DFT results

With r2SCAN, we obtain for tetragonal NiFe2P in I-4 a unit-cell volume (32 atoms) of 360.6 Å³.

With r2SCAN, we obtain for monoclinic SrCs2As2O7 in C2/c a unit-cell volume of 903.8 Å³ and a number of formula units Z of 4.

Calculations on hexagonal Sc2Be9N8 in P63/mmc with r2SCAN yield a volume of the unit cell of 295.3 Å³ and a number of formula units Z of 2.

With PET-OMAD-S (machine-learned potential), we obtain for tetragonal AlGaAg2S4 in I-4 a volume of the unit cell of 333.1 Å³, a number of formula units Z of 2 and a volume per atom of 20.82 Å³.